Calculated properties

YCuZrS4 in Imma by r2SCAN → rms displacement at 298 K (Y, a) 0.098 Å, rms displacement at 298 K (Y, b) 0.086 Å, rms displacement at 298 K (Y, c) 0.096 Å, rms displacement at 298 K (Cu, a) 0.106 Å, rms displacement at 298 K (Cu, b) 0.135 Å, rms displacement at 298 K (Cu, c) 0.114 Å
GaAl2BO6 in Pnma by r2SCAN → net magnetic moment 0.00 μB/atom
Ti3CoC4 in Cmmm, double counting: fixed, bands: pbesol, kelvin: 600 by PBEsol+DMFT at 600 K with a fixed double counting → magnetic ions' share of the states at the poorer edge of the gap by DMFT, taken as 0 if there is no gap or a wide band sets it 0.00 %
Ba2Pd3Ga5 in Ibam by r2SCAN → nearest neighbours (Pd–Ga) 2.57 Å, nearest neighbours (Ba–Pd) 3.34 Å